Computed values

Crystal  Space group  Theory  Result
DyNi4Au  F-43m  r2SCAN  convex hull distance ΔE$_{hull}$ 22 meV atom⁻¹; DOS at the Fermi level 0.82 per eV per atom; bare Sommerfeld coefficient 11.58 mJ/(mol K²); calculated density 11.97 g/cc; net magnetic moment excluding 4f moments 1.37 μB per formula unit; energy of formation including the spin-orbit interaction -0.375 eV/atom
monoclinic TiCrS$_4$  C2/m  r2SCAN+rVV10  convex hull distance ΔE$_{hull}$ 80 meV atom⁻¹; E$_{coh}$ 4.62 eV/atom; DOS at the Fermi level 0.43 per eV per atom; bare Sommerfeld coefficient 6.12 mJ/(mol K²); calculated density 3.46 g/cc
6H-Ru$_2$FeBa$_3$O$_9$  -  r2SCAN+U  convex hull distance ΔE$_{hull}$ 0.0 meV atom⁻¹; DOS at the Fermi level 0.22 per eV per atom; bare Sommerfeld coefficient 7.7 mJ/(mol K²); calculated density 6.70 g/cc
tetragonal Pt$_8$Ir  I4/mmm  r2SCAN  convex hull distance ΔE$_{hull}$ 41 meV atom⁻¹; E$_{coh}$ 5.80 eV/atom; DOS at the Fermi level 1.80 per eV per atom; bare Sommerfeld coefficient 38.07 mJ/(mol K²); calculated density 21.32 g/cc; energy of formation including the spin-orbit interaction 0.039 eV/atom
orthorhombic Bi$_2$Pd$_6$Te  Immm  r2SCAN  convex hull distance ΔE$_{hull}$ 103 meV atom⁻¹; E$_{coh}$ 3.69 eV/atom; DOS at the Fermi level 0.44 per eV per atom; bare Sommerfeld coefficient 9.27 mJ/(mol K²); calculated density 11.14 g/cc; energy of formation including the spin-orbit interaction -0.156 eV/atom
orthorhombic Pd$_8$GeSb$_2$  Immm  r2SCAN  convex hull distance ΔE$_{hull}$ 59 meV atom⁻¹; E$_{coh}$ 4.19 eV/atom; DOS at the Fermi level 0.32 per eV per atom; bare Sommerfeld coefficient 8.4 mJ/(mol K²); calculated density 10.68 g/cc; energy of formation including the spin-orbit interaction -0.390 eV/atom
rhombohedral SnAuLi$_6$  R-3m  r2SCAN  convex hull distance ΔE$_{hull}$ 12 meV atom⁻¹; E$_{coh}$ 2.43 eV/atom; DOS at the Fermi level 0.25 per eV per atom; bare Sommerfeld coefficient 4.72 mJ/(mol K²); calculated density 4.46 g/cc; energy of formation including the spin-orbit interaction -0.410 eV/atom
monoclinic NiZn$_2$PoO$_6$  C2/c  r2SCAN+U  convex hull distance ΔE$_{hull}$ 64 meV atom⁻¹; DOS at the Fermi level 0.04 per eV per atom; bare Sommerfeld coefficient 0.9 mJ/(mol K²); calculated density 7.16 g/cc; energy of formation including the spin-orbit interaction -1.161 eV/atom
tetragonal ZnRh$_6$Mo  P4/mmm  r2SCAN  convex hull distance ΔE$_{hull}$ 18 meV atom⁻¹; E$_{coh}$ 5.20 eV/atom; DOS at the Fermi level 0.86 per eV per atom; bare Sommerfeld coefficient 16.16 mJ/(mol K²); calculated density 11.66 g/cc
La2PdGa3Al4  P-4m2  r2SCAN  convex hull distance ΔE$_{hull}$ 58 meV atom⁻¹; E$_{coh}$ 4.14 eV/atom; DOS at the Fermi level 0.34 per eV per atom; bare Sommerfeld coefficient 8.1 mJ/(mol K²); calculated density 5.79 g/cc
tetragonal PtRhCo$_2$  I4/mmm  r2SCAN  convex hull distance ΔE$_{hull}$ 22 meV atom⁻¹; E$_{coh}$ 5.21 eV/atom; DOS at the Fermi level 0.73 per eV per atom; bare Sommerfeld coefficient 6.88 mJ/(mol K²); calculated density 13.18 g/cc; energy of formation including the spin-orbit interaction -0.066 eV/atom
La5Ga2Si  I4/mcm  r2SCAN  convex hull distance ΔE$_{hull}$ 17 meV atom⁻¹; E$_{coh}$ 4.33 eV/atom; DOS at the Fermi level 0.82 per eV per atom; bare Sommerfeld coefficient 15.44 mJ/(mol K²); calculated density 6.12 g/cc
cubic InMgScLa  F-43m  r2SCAN  convex hull distance ΔE$_{hull}$ 69 meV atom⁻¹; E$_{coh}$ 3.37 eV/atom; DOS at the Fermi level 0.76 per eV per atom; bare Sommerfeld coefficient 7.16 mJ/(mol K²); calculated density 5.03 g/cc
rhombohedral In$_2$MnSe$_2$S$_2$  R3m  r2SCAN+rVV10  convex hull distance ΔE$_{hull}$ 80 meV atom⁻¹; E$_{coh}$ 3.65 eV/atom; DOS at the Fermi level 0.03 per eV per atom; bare Sommerfeld coefficient 0.56 mJ/(mol K²); calculated density 4.90 g/cc
monoclinic ReEuSr$_2$O$_6$  P2$_1$/c  r2SCAN  convex hull distance ΔE$_{hull}$ 5 meV atom⁻¹; E$_{coh}$ 5.78 eV/atom; DOS at the Fermi level 0.42 per eV per atom; bare Sommerfeld coefficient 9.9 mJ/(mol K²); calculated density 7.07 g/cc; energy of formation including the spin-orbit interaction -2.742 eV/atom
tetragonal Zn$_2$Au$_2$Ca  I4/mmm  r2SCAN  convex hull distance ΔE$_{hull}$ 0.0 meV atom⁻¹; E$_{coh}$ 2.92 eV/atom; DOS at the Fermi level 0.39 per eV per atom; bare Sommerfeld coefficient 4.60 mJ/(mol K²); calculated density 9.43 g/cc; energy of formation including the spin-orbit interaction -0.563 eV/atom
NbPt2Cu  I4/mmm  r2SCAN  convex hull distance ΔE$_{hull}$ 26 meV atom⁻¹; E$_{coh}$ 6.00 eV/atom; DOS at the Fermi level 0.41 per eV per atom; bare Sommerfeld coefficient 3.84 mJ/(mol K²); calculated density 15.3 g/cc; energy of formation including the spin-orbit interaction -0.567 eV/atom
MnFe2SnC  C2/m  r2SCAN  convex hull distance ΔE$_{hull}$ 90 meV atom⁻¹; E$_{coh}$ 4.63 eV/atom; DOS at the Fermi level 0.29 per eV per atom; bare Sommerfeld coefficient 3.45 mJ/(mol K²); calculated density 7.82 g/cc; energy of formation including the spin-orbit interaction 0.060 eV/atom
HfPt7Ge2  I4/mmm  r2SCAN  convex hull distance ΔE$_{hull}$ 17 meV atom⁻¹; E$_{coh}$ 6.13 eV/atom; DOS at the Fermi level 0.25 per eV per atom; bare Sommerfeld coefficient 5.8 mJ/(mol K²); calculated density 17.13 g/cc; energy of formation including the spin-orbit interaction -0.700 eV/atom
CaPt6CuB2  P6/mmm  r2SCAN  convex hull distance ΔE$_{hull}$ 48 meV atom⁻¹; E$_{coh}$ 5.78 eV/atom; DOS at the Fermi level 0.30 per eV per atom; bare Sommerfeld coefficient 7.0 mJ/(mol K²); calculated density 14.74 g/cc; energy of formation including the spin-orbit interaction -0.505 eV/atom
BaPd2Ga5  Immm  r2SCAN  convex hull distance ΔE$_{hull}$ 36 meV atom⁻¹; E$_{coh}$ 3.62 eV/atom; DOS at the Fermi level 0.29 per eV per atom; bare Sommerfeld coefficient 5.52 mJ/(mol K²); calculated density 7.34 g/cc
orthorhombic Pt$_3$NiV$_{12}$  Pmmm  r2SCAN  convex hull distance ΔE$_{hull}$ 16 meV atom⁻¹; E$_{coh}$ 5.26 eV/atom; DOS at the Fermi level 1.06 per eV per atom; bare Sommerfeld coefficient 39.8 mJ/(mol K²); calculated density 9.67 g/cc; energy of formation including the spin-orbit interaction -0.413 eV/atom
tetragonal Ti$_2$ZrHfP$_2$  I4mm  r2SCAN  convex hull distance ΔE$_{hull}$ 9 meV atom⁻¹; E$_{coh}$ 5.94 eV/atom; DOS at the Fermi level 0.42 per eV per atom; bare Sommerfeld coefficient 6.00 mJ/(mol K²); calculated density 7.28 g/cc; energy of formation including the spin-orbit interaction -1.240 eV/atom
rhombohedral Mg$_9$Si$_5$  R-3c  r2SCAN  convex hull distance ΔE$_{hull}$ 91 meV atom⁻¹; E$_{coh}$ 2.87 eV/atom; DOS at the Fermi level 0.04 per eV per atom; bare Sommerfeld coefficient 1.4 mJ/(mol K²); calculated density 2.21 g/cc